When BeGeSr (P-6m2, hexagonal) is calculated with r2SCAN meta-GGA, the total spin moment is 0.00 μB/formula unit.

When AsFeO4Rb (Pna2_1, orthorhombic) is calculated with PBE+U (remark: another spin order may be lower), the total spin moment is 4.00 μB/formula unit.